First-principles data

| Formula | Symmetry | Case | Method | Remark | Result |
|---|---|---|---|---|---|
| hexagonal Ba3Fe2WO9 | No. 186 | - | r²SCAN+U | - | rms displacement along one axis at 0 K (Ba) 0.036 Å; rms displacement along one axis at 0 K (Fe) 0.039 Å; rms displacement along one axis at 0 K (W) 0.027 Å; rms displacement along one axis at 0 K (O) 0.059 Å |
| cubic Co3Rh | No. 221 | - | LDA | - | magnetic moment 1.37 μB per atom |
| monoclinic BeP2 | No. 14 | holes | HSE06+SOC | - | Seebeck coefficient at 600 K (doping 1e+18 per cm³) 594 μV/K; Seebeck coefficient at 600 K (doping 1e+19 per cm³) 396 μV/K; Seebeck coefficient at 600 K (doping 1e+20 per cm³) 203 μV/K; Seebeck coefficient at 600 K (doping 1e+21 per cm³) 59 μV/K |
| trigonal Pt3Pd2 | No. 164 | - | AM05 | - | density of states within about 0.2 eV of the Fermi level 1.862 states/eV per atom |
| Hf2N2S | P-3m1 | temperature: 300 | Boltzmann equation in PET-MAD, on a structure that the potential relaxed and DFT didn't | - | mean lattice thermal conductivity at 300 K by the Boltzmann equation in a learned potential 12.06 W/(m K); lattice thermal conductivity in its best direction at 300 K by the Boltzmann equation in a learned potential 14.11 W/(m K); lattice thermal conductivity in its worst direction at 300 K by the Boltzmann equation in a learned potential 7.96 W/(m K); ratio of the best direction's lattice thermal conductivity to the worst's at 300 K by the Boltzmann equation in a learned potential 1.77; mean lattice thermal conductivity with one isotope of each element at 300 K by the Boltzmann equation in a learned potential 12.18 W/(m K); mean width of the phonons, as a share of their frequency, at 300 K by the Boltzmann equation in a learned potential 1.05 % |
| orthorhombic CsCeThTe6 | No. 38 | - | r²SCAN+rVV10 | - | energy above hull 20 meV/atom; cohesive energy 4.22 eV/atom; density 6.17 g/cm³; formation energy with spin-orbit coupling -1.274 eV/atom |
| 1L-Sb2Te3/1L-SbI3 | - | - | r²SCAN+rVV10 with HSE06 band edges | this method failed a lab check: barrier for holes | hole barrier from the lower sheet into the upper -1.250 eV |
| orthorhombic BaSrMgP2 | No. 36 | - | r²SCAN+rVV10 shifted to the HSE06 gap | - | refractive index at long wavelengths 2.71; electronic permittivity 7.36; refractive index at 589 nm 3.20; birefringence at long wavelengths 0.061; birefringence at 589 nm 0.129; onset of direct absorption at 1 per μm 2.07 eV |
| trigonal Ta2WTe4Se2 | No. 156 | - | r²SCAN+rVV10 | - | plasma frequency 1.81 eV; rms Fermi velocity 3.42 ×10⁵ m/s; resistivity times mean free path 56.8 ×10⁻¹⁶ Ω m²; lowest plasma frequency 0.17 eV; highest plasma frequency 2.21 eV; resistivity times mean free path along best axis 38.3 ×10⁻¹⁶ Ω m² |
| monoclinic K2AgNpCl8 | No. 10 | - | r²SCAN+rVV10 | - | magnetisation 0.065 T |
| monoclinic Sc2GeO5 | No. 15 | holes | HSE06+SOC | - | Seebeck coefficient at 300 K (doping 1e+18 per cm³) 665 μV/K; Seebeck coefficient at 300 K (doping 1e+19 per cm³) 466 μV/K; Seebeck coefficient at 300 K (doping 1e+20 per cm³) 267 μV/K |
| trigonal Y2Pd4InAl | No. 164 | - | r2SCAN | - | width of hyperbolic range 0.00 eV; mean interband ε2 from 800 to 2500 nm 28 |
| cubic FeCo(110)/monoclinic Pb2O3(100) interface | - | - | r²SCAN+rVV10 | - | shortest distance across 1.87 Å; interface dipole 0.0114 eV |
| cubic TiIr7 | No. 225 | - | r2SCAN | - | computed band gap with spin-orbit coupling 0.00 eV |
| rhombohedral TlPrTe2 | No. 166 | holes | HSE06 | - | Seebeck coefficient at 900 K (doping 1e+18 per cm³) 427 μV/K; Seebeck coefficient at 900 K (doping 1e+19 per cm³) 251 μV/K; Seebeck coefficient at 900 K (doping 1e+20 per cm³) 102 μV/K |
| TaNb11 | Immm | - | r2SCAN | - | states at Fermi level with spin-orbit coupling 1.35 per eV per atom; cohesive energy with spin-orbit coupling 6.45 eV/atom |
| hexagonal Hf3GeC2 | No. 194 | - | r2SCAN | - | magnetic moment 0.00 μB per atom |
| orthorhombic Ca3GaSb3 | No. 62 | - | r²SCAN+rVV10 | - | states at the Fermi level per eV per atom of its element (Ca 3d) 0.002; states at the Fermi level per eV per atom of its element (Ga 4s) 0.008; states at the Fermi level per eV per atom of its element (Ga 4p) 0.001; states at the Fermi level per eV per atom of its element (Sb 5s) 0.001; states at the Fermi level per eV per atom of its element (Sb 5p) 0.011 |
| orthorhombic RhPt2Zn | No. 65 | -1.5% biaxial strain in the (001) plane | OFR2 | - | volume 14.0 Å³ per atom |
| trigonal Ra3MgTaNbO9 | No. 156 | - | r2SCAN | - | quadrupole coupling size (Ta) 205 MHz; highest NQR line (Ta) 43.8 MHz; field gradient Vzz (Nb) 1.05 ×10²¹ V/m²; field gradient's asymmetry (Nb) 0.00; quadrupole coupling size (Nb) 8.12 MHz; highest NQR line (Nb) 1.35 MHz |
| Cs4GaI5 | I4 | - | r²SCAN+rVV10 | - | field gradient Vzz (Cs) -2.24 ×10²¹ V/m²; field gradient's asymmetry (Cs) 0.87; quadrupole coupling size (Cs) 0.185 MHz; highest NQR line (Cs) 0.036 MHz; field gradient Vzz (Ga) -3.92 ×10²¹ V/m²; field gradient's asymmetry (Ga) 0.00 |
| rhombohedral K4LaAc3Te8 | No. 166 | - | r²SCAN+rVV10 | - | mean Bader basin volume (K) 22.8 Å³; mean Bader basin volume (La) 24.2 Å³; mean Bader basin volume (Ac) 27.6 Å³; mean Bader basin volume (Te) 55.5 Å³ |
| VFe4Pd | F-43m | - | r²SCAN+rVV10 | doubtful | density of states within about 0.2 eV of the Fermi level 0.589 states/eV per atom; spin polarisation near the Fermi level -54.85 %; largest spin moment on one atom 2.736 μB |
| trigonal SrZn2Sb2 | No. 164 | La substitutional on Sr (La_Sr), in the growth that favours it most | r²SCAN+rVV10 with HSE06 band edges | - | formation energy with Fermi level in mid gap 0.35 eV |
| monoclinic Mg8Rh2Ag | No. 12 | - | r2SCAN | - | computed band gap 0.00 eV |
| hexagonal Hf3Zr3MnSb2 | No. 189 | - | r²SCAN+SOC | - | orbital moments (spins along c, Hf) 0.000 μB |
| monoclinic Cu2GeS3(010) on top of perovskite GdGaO3(100) | - | - | r²SCAN+rVV10 with HSE06 band edges | 4f levels left out | valence offset (film less substrate) 3.68 eV; conduction offset (film less substrate) -0.91 eV |
| BaAgTe2 | P4/nmm | - | r²SCAN+rVV10 | - | states at Fermi level with spin-orbit coupling 0.12 per eV per atom |
| triclinic Co(C4H6N8)(N3)2 | No. 2 | - | r²SCAN+rVV10 | - | hole mass (along a) 1.1 m_e |
| monoclinic Cs2GeF4 | No. 11 | - | r2SCAN | - | energy above hull 102 meV/atom; cohesive energy 3.91 eV/atom; density 3.28 g/cm³ |
| gallium impurity on the Si site at a graded Si(001)/SiO2 interface | - | 1.69×10¹⁴ per cm² | r2SCAN | energies inside the insulator are largely the cost of charging the slab; an idealized interface; this method failed its lab check | energy relative to the main interface site (in place of Si, in the interior of Si) 0.09 eV; energy relative to the main interface site (in place of Si, in the sixth atomic layer of Si) 0.10 eV; energy relative to the main interface site (in place of Si, in the third atomic layer of Si) 0.00 eV; energy relative to the main interface site (in place of Si, in the first atomic layer of Si) 0.51 eV; energy relative to the main interface site (in place of Si, in the second atomic layer of Si) 0.11 eV; energy relative to the main interface site (as an interstitial, in the interior of SiO2) 2.01 eV |
| CrTe2 | - | sheet | r2SCAN | - | work function 5.56 eV |